First-principles data

Nb₇Ti (P4/mmm) by SevenNet-l3i5 (machine-learned potential) => min. optical phonon freq. at Γ (imag. as negative) 105.7 cm⁻¹
Rh2CdHg3 (Cmmm), +3% uniaxial strain along [010] by DFT-r2SCAN => min. optical phonon freq. at Γ (imag. as negative) 49.48 cm⁻¹
SnGe₃S₂Se₂ (R3m), -1.5% equibiaxial strain in (0001), other strain components zero by PET-OMat-S (machine-learned potential) => min. optical phonon freq. at Γ (imag. as negative) 44.55 cm⁻¹
TlTi₂ (I4/mmm) by MACE-MPA-0 (machine-learned potential) => min. optical phonon freq. at Γ (imag. as negative) 127.3 cm⁻¹